First-principles data

Compound, Space group, Method, Result
T′-Nd2CuO4, -, r2SCAN+U, total magnetic moment without the 4f contribution 0.00 μB per formula unit
Tb2MnGa6, "Fm-3m, #225", DFT-r2SCAN, total magnetic moment without the 4f contribution 2.58 μB per formula unit; magnetic polarization J with 4f moments omitted 0.18 T; percentage spin polarisation at EF without 4f moments 2
Dy2CuB8O16, "P21/c, #14", r2SCAN+U, total magnetic moment without the 4f contribution 1 μB per formula unit; magnetic polarization J with 4f moments omitted 0.044 T
Sm3Fe5O12 garnet, -, r2SCAN+U, total magnetic moment without the 4f contribution 5 μB per formula unit; magnetic polarization J with 4f moments omitted 0.24 T